Calculated properties

Formula & Symmetry & Theory & Remark & Result \\
\hline
ZnCdGa$_4$O$_8$ & No. 216 & SevenNet-l3i5 (machine-learned potential) & - & unit cell volume 639.0 Å³; number of formula units Z 4; volume per atom 11.41 Å³ \\
LaRhGe$_2$ & No. 63 & r²SCAN+D3(BJ)-ATM & - & unit cell volume 327.4 Å³; number of atoms in the cell 16 \\
Na3Cu3P2S8 & P1 & r²SCAN & - & unit cell volume (16 atoms) 322.5 Å³ \\
Fe$_2$SSe & No. 99 & PBE+D2 & doubtful & unit cell volume 66.34 Å³; number of formula units Z 1 \\
HfLi$_4$Zn & No. 216 & PET-OMat-S (machine-learned potential) & - & unit cell volume (24 atoms) 386.7 Å³ \\
AlGa$_{3}$Se$_{2}$S$_{2}$Te$_{2}$ & P1, #1 & SevenNet-0 (machine-learned potential) & - & unit cell volume (10 atoms) 286.6 Å³; volume per atom 28.66 Å³ \\
Mg2PtAg & P4/mmm & SevenNet-l3i5 (machine-learned potential) & - & unit cell volume 68.34 Å³; number of formula units Z 1 \\
Al7N2P3As2 & Imm2 & PBEsol & - & unit cell volume 490.1 Å³; number of formula units Z 2 \\
Sn$_4$S$_2$SeTe & No. 6 & PBEsol & - & unit cell volume 211.8 Å³; number of formula units Z 1; volume per atom 26.48 Å³ \\
In$_2$AgCu & No. 187 & PBE & - & unit cell volume (Z = 1) 79.61 Å³ \\
Ca$_3$ZnAl$_3$Sn$_2$ & No. 189 & PET-OMat-S (machine-learned potential) & - & unit cell volume 212.4 Å³; number of atoms in the cell 9; volume per atom 23.60 Å³ \\
BaPt$_2$Al$_2$ & No. 139 & r²SCAN & - & unit cell volume 216.9 Å³; number of formula units Z 2; volume per atom 21.69 Å³ \\
ScSn2 & Fd-3m & PBEsol & - & unit cell volume 604.7 Å³; number of formula units Z 8; volume per atom 25.19 Å³ \\
ordered InSb$_{0.5}$As$_{0.5}$ & No. 115 & HSEsol & - & unit cell volume 122.8 Å³; number of atoms in the cell 4; volume per atom 30.70 Å³ \\
Cd$_3$Zr$_2$O$_7$ & No. 36 & HSE06 & - & unit cell volume (48 atoms) 625.9 Å³ \\
ordered Mg$_{1.5}$Zn$_{0.5}$SiO$_4$ & No. 166 & PBEsol & - & unit cell volume (hexagonal axes) 398.2 Å³; number of atoms in the cell 42; volume per atom 9.481 Å³ \\
ScZn$_2$Te$_3$Cl & No. 187 & r²SCAN & - & unit cell volume (Z = 1) 169.6 Å³ \\
C14 TaFe$_2$ & - & revPBE & - & unit cell volume (12 atoms) 159.0 Å³; volume per atom 13.25 Å³ \\
half-Heusler HoNiSb & - & LAK & - & unit cell volume 259.7 Å³; number of formula units Z 4; volume per atom 21.64 Å³ \\
NaCrSnO$_4$ & No. 6 & r²SCAN & - & unit cell volume (7 atoms) 90.51 Å³ \\
KGeSiH & P21/m & r²SCAN & - & unit cell volume (8 atoms) 166.6 Å³ \\
ordered Cd$_{0.4}$Zn$_{0.6}$S$_{0.6}$Se$_{0.4}$ & No. 44 & HSE06 & - & unit cell volume (20 atoms) 466.9 Å³ \\
Na$_3$SrCa$_2$AsSb$_2$ & No. 38 & PBEsol & - & unit cell volume (Z = 2) 498.1 Å³ \\
Sc$_2$RuB$_6$ & No. 65 & PBE & - & unit cell volume (Z = 4) 345.6 Å³; volume per atom 9.600 Å³ \\